Simulation summary

Q: What does r²SCAN give for tetragonal FeMnAs [P4/nmm, #129]?
A: The phonon cutoff frequency is 284 cm-1, the average phonon frequency ⟨ω⟩ is 173 cm-1, the Debye temperature from the first moment of the phonon density of states is 333 K, the largest frequency gap in the phonon band structure is 0 cm-1, the ZPVE is 32.2 meV/atom and the c_v at 298 K is 0.378 J/g·K.

Task: estimate the r2SCAN+rVV10 result for Pb2Br3Cl [P3m1, #156].
Answer: average atomic basin volume of lead from Bader analysis 25.3 Å3, average atomic basin volume of bromine from Bader analysis 39.3 Å3 and average atomic basin volume of chlorine from Bader analysis 33.2 Å3